Computed values

crystal & space group & case & theory & remark & result \\
\hline
Ag$_{6}$VF$_{12}$ & R$\bar{3}$ & - & r2SCAN & - & electron band mass 14.00 m0 \\
LaPd$_{3}$ (110) on a Ca$_{2}$ZnN$_{2}$ (001) substrate & - & - & r²SCAN+rVV10 & - & d$_{min}$ (film–substrate) 2.11 angstrom; interface dipole potential 2.80 eV \\
YCuOSe & P4/nmm & - & PBEsol & - & V/N 16 Å³ per atom \\
Sc$_{2}$CoNi & Amm2 & - & r2SCAN & - & average net Bader charge per Sc atom 1.47 e; average net Bader charge per Co atom -1.46 e; average net Bader charge per Ni atom -1.48 e \\
SbInSeTe$_{2}$ & R3m & - & r²SCAN+D3(BJ) & - & calculated density 6.298 g/cm³; average nearest-neighbor distance ⟨d$_{NN}$⟩ 2.921 angstrom; cell parameter a 4.182 angstrom; lattice constant c 29.80 angstrom; ⟨d$_{NN}$⟩ (In site, 6-fold coordination) 2.909 angstrom \\
Zn$_{2}$Ga$_{4}$Al & R$\bar{3}$m & - & r2SCAN & - & electronic density of states at the Fermi level N(E$_{F}$) 0.37 per eV per atom \\
FrTaTeO$_{6}$ & P312 & - & r2SCAN & - & electron band mass 0.70 m0 \\
Fm-3m CaF2(110) on Cmcm CaPtO3(110) & - & - & r²SCAN+rVV10 with HSE06 band edges & - & valence-band edge of CaF$_{2}$ above that of CaPtO$_{3}$ -3.43 eV; conduction-band edge of CaF$_{2}$ above that of CaPtO$_{3}$ 2.96 eV \\
BaCaMgAsP & Cmc2$_{1}$ & $\mathrm{O_{P}}$ defect & r²SCAN+rVV10 with HSE06 band edges & - & unpaired-spin count for q = +1 0.00; unpaired-spin count for q = 0 1 \\
B2 NiMn & Pm$\bar{3}$m & uniaxial strain ε = +3% along [111] & r2SCAN & - & lowest optical phonon frequency at Γ (imaginary shown as negative) 233.2 cm-1 \\
β-Nb$_{2}$C & - & - & PBEsol & - & DOS near E$_{F}$ (about ±0.4 eV) 0.493 states/eV per atom \\
Cu$_{2}$CoTi$_{3}$(PO$_{4}$)$_{6}$ & P1 & - & r²SCAN+U & - & calculated density 3.44 g/cm³ \\
CaFe3Si2O8(OH) & P21/c & - & r²SCAN+U shifted to the HSE06 gap & - & calculated energy difference ΔE (absorption onset minus band gap) 0.00 eV; direct optical absorption onset E$_{onset}$ at 10 μm⁻¹ 1.67 eV; ideal PCE at 0.5 μm absorber thickness (direct transitions only) 22.3 % \\
LuAlO$_{3}$ & Imma & - & r2SCAN & - & frequency of the strongest IR mode 402 cm-1; infrared intensity I$_{IR}$ of the strongest IR-active phonon 815 km/mol; total intensity of the IR-active modes 4020 km/mol; largest ω$_{LO}$ among the polar modes 810 cm-1 \\
VWSb & I4/mmm & - & r²SCAN + spin-orbit coupling & - & m$_{L}$(W) with spins along the c direction -0.011 μB; orbital moment of V for a-axis magnetisation -0.031 μB; orbital moment of W for a-axis magnetisation -0.005 μB \\
wolframite-type MnMoO$_{4}$ & - & - & SCAN & not the ground state & max. atomic spin moment m$_{s}$ 4.386 μB \\
YRh$_{3}$ & R$\bar{3}$m & - & r2SCAN & - & bulk modulus B 180 GPa \\
Ta2W2CN3 & P3m1 & - & MACE-MPA-0 (machine-learned potential) & - & V/N 11 Å³ per atom \\
Mg$_{2}$ZnO$_{3}$ & Cmc2$_{1}$ & T/K = 600 & r2SCAN & - & lattice thermal conductivity (k$_{L}$) 13 W m⁻¹ K⁻¹; lattice thermal conductivity κ$_{pure}$ of isotopically pure material 14 W m⁻¹ K⁻¹; lattice thermal conductivity at a grain size of 100 nm 8.7 W m⁻¹ K⁻¹; lattice contribution to the thermal diffusivity 4.1 mm²/s; ρc_v 3.24 MJ/(m³ K); anharmonic linewidth/frequency (heat-capacity-weighted, %) 1.7 \\
KAuH$_{2}$S$_{2}$ & Pm & in the unit cell of RbAuH$_{2}$S$_{2}$ & r2SCAN & - & electron band mass 0.25 m0 \\
C54 TiSi2 & Fddd & - & r2SCAN & - & imaginary part of the dielectric constant due to interband transitions at 3 eV 16; imaginary part of the dielectric constant due to interband transitions at 5 eV 21 \\
Y$_{2}$O$_{2}$(CO$_{3}$) & Cmcm & T/K = 300 & r2SCAN & - & third-order force as a percentage of the second-order force for classical thermal displacements 13; percentage contribution of four-phonon processes to the scattering of heat-carrying phonons 13; coherences' conductivity κ$_{C}$ as a percentage of total lattice thermal conductivity 11 \\
PdGeSeS$_{2}$ & C2/m & $\mathrm{Sb_{Ge}}$ defect & r²SCAN+rVV10 with HSE06 band edges & - & (0/+1) CTL above the VBM 1.13 eV; (0/+1) CTL below the CBM 0.91 eV; (−1/0) CTL above the VBM 1.56 eV; (−1/0) CTL below the CBM 0.48 eV \\
In$_{3}$Al$_{2}$AsSb$_{4}$ & R3m & - & r2SCAN & - & lowest optical phonon frequency at Γ (imaginary shown as negative) 28.88 cm-1 \\
Mg2NiO3 & Immm & - & PBEsol+U & - & frequency of the strongest IR mode 396 cm-1; infrared intensity I$_{IR}$ of the strongest IR-active phonon 1157 km/mol; total intensity of the IR-active modes 3481 km/mol; largest ω$_{LO}$ among the polar modes 657 cm-1 \\
Tl3USe3 & P21/m & - & r²SCAN+rVV10 & - & intraband plasma frequency 1.55 eV; root-mean-square Fermi velocity 3.70 ×10⁵ m/s; ρ$_{0λ}$ product 80.7 ×10⁻¹⁶ Ω m²; lowest Drude plasma frequency 0.99 eV; Drude plasma energy (maximum over directions) 2.20 eV; ρλ along the most favorable axis 41.5 ×10⁻¹⁶ Ω m² \\
Ba4AgInO & Cmcm & - & r2SCAN & - & V/N 37 Å³ per atom \\
Gd$_{2}$Zr$_{2}$O$_{7}$ & C2/m & - & r2SCAN & - & energy above the convex hull 117 meV per atom; cohesive energy per atom 7.22 eV per atom; calculated density 5.48 g/cm³ \\
SrMn3O4 & Cm & - & r²SCAN+U & - & calculated density 4.78 g/cm³; decomposition energy (negative if stable) 55 meV per atom \\
Rb$_{2}$In$_{2}$B$_{2}$P$_{4}$O$_{16}$(OH)$_{2}$ & P$\bar{1}$ & - & r²SCAN + spin-orbit coupling & - & r2SCAN band gap with spin-orbit coupling 5.07 eV \\
LaSiAs3 & Pna21 & - & r2SCAN & - & barycentre of the filled part of the As 4s band referenced to the valence band edge E$_{v}$ -10.62 eV; per-atom electron population of the occupied As(4p) states 3.6; barycentre of the filled part of the As 4p band referenced to the valence band edge E$_{v}$ -2.69 eV \\
Ba9Y2Si6O24 & R-3 & - & r2SCAN & - & static dielectric constant κ 20 \\